First-principles data

We ran r2SCAN on Ti4Fe4CoIr3In4 in P-43m (remark: doubtful; another spin order may be lower) and found that its magnetic moment is 7.46 μB/formula unit.

When ZrCu4Ga2Al6 in Immm is calculated with PBE, the total spin moment per formula unit is 0.00 μB.

We ran r2SCAN on VPt2Al3 in R-3m and found that its total magnetic moment per formula unit is 1.35 Bohr magnetons.

We ran r2SCAN on YScS3 in Pnma and found that its magnetic moment is 0.00 μB per formula unit.

When CuNiAs2O7 in P21 is calculated with PBE+U (remark: another spin order may be lower), the magnetic moment per formula unit is 1.00 μB.

When Ni2CrTaO6 in R3 is calculated with OFR2 (remark: another spin order may be lower), the magnetic moment is 3.0 μB/formula unit.

We ran rev-vdW-DF2+SOC on U2Ni2In in P4/mbm (remark: other calculations of this phase find no net moment) and found that its total magnetic moment per formula unit is 1.93 μB.

We ran r2SCAN on SrCrSnAs2 in Pbcm (remark: the magnetic order is undecided) and found that its total magnetic moment is 2.95 μB/formula unit.

We ran r²SCAN+rVV10 on Cr4TiC5 in R-3m (remark: another spin order may be lower) and found that its magnetic moment is 7.20 μB per formula unit.

When FeTe2 in C2/m is calculated with r2SCAN, the magnetic moment is 0.00 μB per formula unit.

When LiFe3O6 in R3 is calculated with PBE+U, the net magnetic moment is 3.0 μB per formula unit.

We ran HSE06 on ScInS3 in Cmc21 and found that its total spin moment is 0.00 μB/formula unit.

We ran PBE on CrTi6C4Al in P-6m2 (remark: another spin order may be lower) and found that its net moment is 2.16 μB/formula unit.

When Ni2V4O9 in P-3c1 is calculated with r²SCAN+rVV10, the net moment is 2.00 μB/formula unit.

When K8Li8Pb7MnF48 in P312 is calculated with PBE0 (remark: the magnetic order is undecided), the magnetic moment per formula unit is 3.00 μB.

When CaMn2Si2N in I4/mmm is calculated with MS2 (remark: not the ground state), the magnetic moment is 4.28 μB/formula unit.